First-principles data

Crystal & Symmetry & Method & Result & measured \\
\hline
C15H10Cl2N2O2 & P-1, triclinic & r2SCAN+rVV10 & hull distance 356 meV/atom; energy of cohesion 5.15 eV/atom; density 1.59 g/cm3 & - \\
K2Pb5Cl12 & C2/m & r2SCAN+rVV10 & hull distance 92 meV/atom; energy of cohesion 3.30 eV/atom; density 4.49 g/cm3; formation enthalpy with spin-orbit coupling -1.480 eV/atom & - \\
Ba2(TeO2)(TeO3) & Pm, monoclinic & DFT-r2SCAN & hull distance 83 meV/atom; energy of cohesion 4.55 eV/atom; density 5.43 g/cm3; formation enthalpy with spin-orbit coupling -2.009 eV/atom & - \\
RbNiFeF6 & P312, trigonal & r2SCAN+U & hull distance 19 meV/atom; density 3.53 g/cm3 & - \\
FrCuPuSe3 & Cmcm, orthorhombic & r2SCAN+rVV10 & hull distance 0.0 meV/atom; density 7.20 g/cm3; formation enthalpy with spin-orbit coupling -1.362 eV/atom & - \\
CaV3(P2O7)2 & P21/c & r2SCAN+U & hull distance 3 meV/atom; density 3.53 g/cm3 & - \\
Li2Ga3SbO8 & R-3m, rhombohedral & DFT-r2SCAN & hull distance 20 meV/atom; energy of cohesion 4.67 eV/atom; density 5.32 g/cm3; formation enthalpy with spin-orbit coupling -2.031 eV/atom & - \\
calcium thiosilicate & P2_1, monoclinic & DFT-r2SCAN & hull distance 39 meV/atom; energy of cohesion 4.68 eV/atom; density 2.50 g/cm3 & - \\
C5H2N4 & Pca2_1, orthorhombic & r2SCAN+rVV10 & hull distance 398 meV/atom; energy of cohesion 5.39 eV/atom; density 1.52 g/cm3 & - \\
C28H18Br4CuF2N2O2 & C2, monoclinic & r2SCAN+rVV10 & hull distance 310 meV/atom; energy of cohesion 5.10 eV/atom; density 2.17 g/cm3 & - \\
BaHfSe2S & P4/mmm, tetragonal & r2SCAN+rVV10 & hull distance 73 meV/atom; energy of cohesion 5.42 eV/atom; density 6.23 g/cm3; formation enthalpy with spin-orbit coupling -1.944 eV/atom & - \\
Ba2CuZn & P6_3/mmc, hexagonal & r2SCAN+rVV10 & hull distance 10 meV/atom; energy of cohesion 2.66 eV/atom; density 4.62 g/cm3 & - \\
LiTl2USe4 & P2/m, monoclinic & r2SCAN+rVV10 & hull distance 16 meV/atom; energy of cohesion 3.93 eV/atom; density 7.44 g/cm3; formation enthalpy with spin-orbit coupling -1.012 eV/atom & - \\
alpha-beryllium hydride & Ibam, orthorhombic & DFT-r2SCAN & hull distance 0.0 meV/atom; energy of cohesion 2.91 eV/atom; density 0.78 g/cm3 & BeH2 (amorphous): density 0.65 g/cm³ (298 K) \\
YHCl2 & P63/mmc & r2SCAN+rVV10 & hull distance 0.0 meV/atom; energy of cohesion 4.44 eV/atom; density 3.43 g/cm3 & - \\
K2Pb3F8 & C2/m & DFT-r2SCAN & hull distance 90 meV/atom; energy of cohesion 3.91 eV/atom; density 4.95 g/cm3; formation enthalpy with spin-orbit coupling -2.503 eV/atom & - \\
Tl2BeSnS4 & I-4, tetragonal & r2SCAN+rVV10 & hull distance 73 meV/atom; energy of cohesion 3.67 eV/atom; density 5.67 g/cm3; formation enthalpy with spin-orbit coupling -0.584 eV/atom & - \\
C19H11N3 & P-1, triclinic & r2SCAN+rVV10 & hull distance 328 meV/atom; energy of cohesion 5.48 eV/atom; density 1.38 g/cm3 & - \\
LiGd2OsO6 & P2_1/c, monoclinic & DFT-r2SCAN & hull distance 0.0 meV/atom; energy of cohesion 6.16 eV/atom; density 8.66 g/cm3; formation enthalpy with spin-orbit coupling -2.680 eV/atom & - \\
C10H5Cl2NO2 & P-1 & r2SCAN+rVV10 & hull distance 262 meV/atom; energy of cohesion 5.32 eV/atom; density 1.82 g/cm3 & - \\
10H-zinc sulfide & - & DFT-r2SCAN & hull distance 0.0 meV/atom; energy of cohesion 3.19 eV/atom; density 4.13 g/cm3 & ZnS (phase not stated): cohesive energy 3.16 eV per atom; ZnS (wurtzite, P63mc): density 4.09 g/cm³ (natural mineral) \\
Cs2CaYbSb2 & P-4m2, tetragonal & r2SCAN+rVV10 & hull distance 1 meV/atom; energy of cohesion 2.93 eV/atom; density 4.75 g/cm3; formation enthalpy with spin-orbit coupling -0.982 eV/atom & - \\
Cr2AmF12 & P-1, triclinic & r2SCAN+U+rVV10 & hull distance 45 meV/atom; density 4.92 g/cm3; formation enthalpy with spin-orbit coupling -2.889 eV/atom & - \\
RbNaPu2Cl8 & P2/m, monoclinic & r2SCAN+rVV10 & hull distance 92 meV/atom; energy of cohesion 4.00 eV/atom; density 3.97 g/cm3; formation enthalpy with spin-orbit coupling -2.327 eV/atom & - \\
RbGdTe2 & R-3m & r2SCAN+rVV10 & hull distance 0.0 meV/atom; energy of cohesion 4.17 eV/atom; density 5.53 g/cm3; formation enthalpy with spin-orbit coupling -1.627 eV/atom & - \\
UTe4Br5 & P-1 & r2SCAN+rVV10 & hull distance 0.0 meV/atom; energy of cohesion 3.20 eV/atom; density 5.42 g/cm3; formation enthalpy with spin-orbit coupling -0.862 eV/atom & - \\
Tl10Hg3Cl16 & I4/m & r2SCAN+rVV10 & hull distance 9 meV/atom; energy of cohesion 2.72 eV/atom; density 6.53 g/cm3; formation enthalpy with spin-orbit coupling -1.047 eV/atom & - \\
LiHfIrSi & F-43m, cubic & DFT-r2SCAN & hull distance 0.0 meV/atom; energy of cohesion 5.80 eV/atom; density 11.59 g/cm3; formation enthalpy with spin-orbit coupling -0.872 eV/atom & - \\
Li4NpO5 & I4/m, tetragonal & r2SCAN+U & hull distance 0.0 meV/atom; density 5.85 g/cm3 & - \\
Ga2TeS2 & Cc, monoclinic & r2SCAN+rVV10 & hull distance 58 meV/atom; energy of cohesion 3.58 eV/atom; density 4.43 g/cm3; formation enthalpy with spin-orbit coupling -0.628 eV/atom & - \\
KTl2AcBr6 & P2_1/c, monoclinic & r2SCAN+rVV10 & hull distance 65 meV/atom; energy of cohesion 3.52 eV/atom; density 5.18 g/cm3; formation enthalpy with spin-orbit coupling -1.643 eV/atom & - \\
Li4Sr3Si2N6 & C2/m, monoclinic & DFT-r2SCAN & hull distance 0.0 meV/atom; energy of cohesion 4.39 eV/atom; density 3.91 g/cm3 & - \\